r2SCAN meta-GGA run on Ba2SrCu3O7 (Pmmm) finished: magnetization M = 0.0 μ_B/atom
r2SCAN meta-GGA run on Sc2Mn3Fe (Cmcm) (remark: the magnetic order is undecided) finished: magnetization M = 0.6 μ_B/atom
DFT (PBEsol) run on HfFe2 (Fd-3m), with the lattice vectors of HfMo2 finished: magnetization M = 1.3 μ_B/atom; vs measured: unstrained HfFe2 (MgCu2 type, Fd-3m): saturation moment per atom 0.973 μB
r²SCAN+U run on Rb3Ac3PuO8 (R-3m) finished: magnetization M = 0.3 μ_B/atom
r2SCAN meta-GGA run on Li4MnU3Se8 (R-3m) finished: magnetization M = 0.2 μ_B/atom
r2SCAN meta-GGA run on La2Ni3IrAs4 (P-4m2) finished: magnetization M = 0.1 μ_B/atom
r²SCAN+rVV10 run on Li2MgSiTe2Se2 (Pc) finished: magnetization M = 0.0 μ_B/atom
r2SCAN meta-GGA run on Mn3Fe2Pt (P3m1) (remark: not the ground state) finished: magnetization M = 2.9 μ_B/atom
r2SCAN meta-GGA run on YCu4Zn4Ga4 (I4/mmm) finished: magnetization M = 0.0 μ_B/atom
r2SCAN meta-GGA run on Y8C3OS4 (R-3m) finished: magnetization M = 0.0 μ_B/atom
r2SCAN meta-GGA run on CoPt14Zn (Amm2) finished: magnetization M = 0.0 μ_B/atom
HSE06 hybrid DFT run on bcc Cr (remark: in its own antiferromagnetic order) finished: magnetization M = 0.0 μ_B/atom
BEEF-vdW run on NpO2F2, 2D form, bilayer, parallel stacking, O over O finished: magnetization M = 0.2 μ_B/atom
r²SCAN+U+rVV10 run on V3WO4(PO4)4 (P2) finished: magnetization M = 0.0 μ_B/atom
DFT-LDA run on WVSTe3 (P3m1), AFM, alternating (0001) planes finished: magnetization M = 0.0 μ_B/atom
r2SCAN meta-GGA run on CrPt2In (P4/mmm), biaxial ε_∥ = +2.4%, (001) plane finished: magnetization M = 0.0 μ_B/atom
r²SCAN+rVV10 run on GdScS2I2 (Pmm2) finished: magnetization M = 0.0 μ_B/atom
r²SCAN+U+rVV10 run on Fe2VBr8 (C2/m) finished: magnetization M = 0.0 μ_B/atom
DFT-LDA run on PdMn7 (Fm-3m), biaxial ε_∥ = -3%, (001) plane (remark: doubtful: the cells may be in different spin or electronic states, so their differences needn't come from the stated change) finished: magnetization M = 0.0 μ_B/atom
r2SCAN meta-GGA run on Co2Rh2Ir3 (C2/m) finished: magnetization M = 0.0 μ_B/atom
r2SCAN meta-GGA run on Mg3ZnV2O8 (R-3m), [0001] axis strained uniaxially by -1.2% finished: magnetization M = 0.1 μ_B/atom
r2SCAN meta-GGA run on LiMg2Fe3Te6 (P-31m) finished: magnetization M = 0.0 μ_B/atom
r2SCAN meta-GGA run on ZrAuZn4 (I-4m2) finished: magnetization M = 0.1 μ_B/atom
r²SCAN+SOC run on monoclinic NiWO4 (remark: not the ground state) finished: magnetization M = 0.3 μ_B/atom